Simulation summary

GGA-PBEsol gives Au6Ag5 (Immm, No. 71) a cell volume V of 389.2 Å³ and a number of formula units Z of 2.
GGA-PBEsol predicts that CaPt2ZnSn (P4/nmm, No. 129) has a unit cell volume of 197.4 Å³, a number of formula units Z of 2 and a volume per atom of 19.74 Å³.
r²SCAN predicts that Sr3Ga2As4 (C2/m, No. 12) has a cell volume of 493.6 Å³ and a number of formula units Z of 2.
LDA predicts that ordered BiInTe2.5S0.5 (Pm, No. 6) has a unit cell volume of 298.3 Å³, a number of atoms in the cell of 10 and a volume per atom of 29.83 Å³.